formula	space group	case	functional	result
monoclinic CdS₃Zn₂	Cc, no. 9	V_Cd× defect, Cd-rich limit	r2SCAN meta-GGA	change in total magnetic moment 0.0 Bohr magnetons
monoclinic Br₁₂OsSe₂	C2/m, no. 12	-	HSE06 hybrid DFT	calculated smallest valence-to-conduction band separation at the same k-point 1.37 eV